Compound, Space group, Case, Theory, Remark, Result
Nb1 Ti1 Zn2, P4/mmm, "+2% uniaxial strain along [100], other dimensions held", HSE06, -, min. optical phonon freq. at Γ (imag. as negative) 154.7 1/cm
Mo1 Nb1 Ta1 W1, Pmmm, -, PBEsol, -, volume 16.4 A^3/atom
Ag2 Sc7 Te2, Imm2, -, r2SCAN, -, computed band gap including spin-orbit coupling 0.00 eV
Al3 Hf2 Ru1, P6_3/mmc, -, r2SCAN, -, spin contribution to the total magnetic moment with SOC 0.46 μB per formula unit
Al1 Cu1 Te4 Zn2, I-42m, Si_Al, r²SCAN+rVV10 with HSE06 band edges, -, zero-phonon line for hole capture in charge state 0 1.35 eV; reorganization energy for hole capture by the q = 0 defect 0.24 eV; mean phonon energy of the q → q + 1 hole-capture transition with q = 0 17 meV; lower bound on the HR factor for hole capture at charge 0 14.7; classical energy barrier for hole capture by multiphonon emission at charge 0 1.24 eV; vertical emission energy for radiative hole capture by the 0 state 1.10 eV
Ge3 Ho1 Ni1, Cmmm, -, r2SCAN, -, stiffness coefficient c44 51.4 GPa; stiffness coefficient c55 60.0 GPa; stiffness coefficient c66 75.4 GPa
actinium oxide, P-3m1, -, r2SCAN, -, energy offset between the first and second valence bands 0.06 eV
Hf3Ru2Pt, P4/mmm, on the lattice of Hf3Ru2Ni, r2SCAN, -, min. optical phonon freq. at Γ (imag. as negative) 66.99 1/cm
As2 Ca1 Rh1, Cmcm, -, r2SCAN, -, worst-axis resistivity scaling figure of merit ρ_0 × λ 72.8 ×10⁻¹⁶ Ω m²
C15 TaCo2, Fd-3m, "Al_Co, 1 in 16", HSE06, "doubtful: the cells may be in different spin or electronic states, so their differences needn't come from the stated change", ΔE_sub -1.66 eV
CsFe2Se3, Cmcm, -, r2SCAN, -, average spin moment per Fe atom including induced moments 3.77 μB
NiRhF4, P-1, -, r²SCAN+U, -, stiffness coefficient c45 -12.0 GPa; stiffness coefficient c46 -6.8 GPa; stiffness coefficient c56 -14.7 GPa
Ag1 In1 La1 Y1, F-43m, -, r2SCAN, -, λ_dip (reflectance) 520 nm; reflectivity at the bottom of the spectral dip 49 %
Ag1 Al1 Cd1 Te3, Cm, V_Al, HSE06, further charges may be stable, (-2/-3) thermodynamic transition level above the valence band edge 0.84 eV; (-2/-3) thermodynamic transition level below the conduction band edge 0.48 eV
B1 Mg1 Na1 O3, C2/c, hole transport, r²SCAN with spin–orbit coupling, -, maximum PF/τ at 300 K 12 ×10¹⁰ W/(m K² s); maximum PF/τ at 600 K 32 ×10¹⁰ W/(m K² s); maximum PF/τ at 900 K 47 ×10¹⁰ W/(m K² s)
Ag1 Zn3, Cmcm, -, r2SCAN, -, unscreened intraband plasma energy 8.61 eV; lowest principal unscreened plasma frequency 8.34 eV; lowest plasmon frequency 11.28 eV; −ε_1/ε_2 at 633 nm 0.09; solar absorptance α_s (opaque) 23 %; luminous transmittance of a 10 nm thick film 12 %